First-principles data

crystal & symmetry & functional & remark & result \\
\hline
Y4MgNi & C2/c & r²SCAN & - & magnetic moment 0.00 μB per formula unit \\
trigonal titanium tantalum indium carbide (Ti$_3$TaIn$_2$C$_2$) & P3m1 & r²SCAN & - & total spin moment per formula unit 0.00 μB \\
triclinic Cl4 Mo1 O1 & P$\bar{1}$ & r2SCAN+D4 & - & total spin moment 0.00 μB per formula unit \\
cubic barium yttrium ruthenium oxide (Ba$_2$YRuO$_6$) & Fm$\bar{3}$m & PBE & - & magnetic moment per formula unit 0.00 μB \\
ZrTaNi & Pnma & r²SCAN & - & total spin moment 0.00 μB/formula unit \\
rhombohedral nickel indium selenide (Ni$_3$In$_2$Se) & R$\bar{3}$m & r²SCAN & - & net moment per formula unit 0.00 μB \\
rhombohedral barium nickel sulfide (Ba$_3$NiS$_4$) & R$\bar{3}$c & PBEsol & another spin order may be lower & net moment 2.0 μB/formula unit \\
triclinic As2 Cu2 Mg3 O10 & P$\bar{1}$ & r2SCAN+U & - & magnetic moment 0.00 μB per formula unit \\
tetragonal Fe-Co-Al compound Fe$_2$CoAl & P4/mmm & BLYP & another spin order may be lower & magnetic moment 5.56 μB/formula unit \\
monoclinic Co1 Ge1 Li2 O4 & Pc & r2SCAN+U & - & magnetic moment 0.00 μB per formula unit \\
monoclinic Ag6 Au2 S1 Te3 & C2 & r2SCAN+rVV10 & - & total spin moment 0.00 μB per formula unit \\
cubic vanadium oxide (VO$_2$) & Fm$\bar{3}$m & HSE06 & another spin order may be lower & total spin moment 1.00 μB per formula unit \\
rock-salt NiO & - & r2SCAN+U & - & total spin moment 0.00 μB per formula unit \\
Li6MgIn2 & Pnnm & r²SCAN & - & magnetic moment 0.00 μB/formula unit \\
hexagonal C4 Ge3 Ti2 V4 & P$\bar{6}$m2 & r²SCAN & - & net moment 0.00 μB/formula unit \\
L21 ScAu$_2$Al & - & r²SCAN & - & net magnetic moment 0.00 μB/formula unit \\
cubic manganese chromium oxide (MnCr$_2$O$_4$) & Fd$\bar{3}$m & r2SCAN+U & - & net magnetic moment 1.00 μB per formula unit \\
monoclinic cobalt manganese selenide (CoMn$_2$Se$_4$) & C2/m & r²SCAN & - & net moment 9.00 μB per formula unit \\
monoclinic Mn-Zn-Ga compound MnZn$_{11}$Ga & Cm & r²SCAN & another spin order may be lower & net magnetic moment 2.78 μB per formula unit \\
orthorhombic V-Au-Sn compound V$_6$AuSn & Amm2 & r²SCAN & - & total spin moment 0.00 μB per formula unit \\
orthorhombic Ge1 H1 Rb1 Si1 & Pmn2$_1$ & r²SCAN & - & net moment per formula unit 0.00 μB \\
tetragonal magnesium tin telluride (Mg$_2$SnTe$_4$) & I$\bar{4}$ & r2SCAN+rVV10 & - & magnetic moment 0.00 μB/formula unit \\
hexagonal Na-Pt-Tl-Pb compound NaPt$_3$TlPb & P6$_3$/mmc & r2SCAN+rVV10 & - & total magnetic moment 0.00 μB per formula unit \\
orthorhombic Al1 As1 Be1 Te1 & Pmn2$_1$ & r2SCAN+rVV10 & - & magnetic moment 0.00 μB per formula unit \\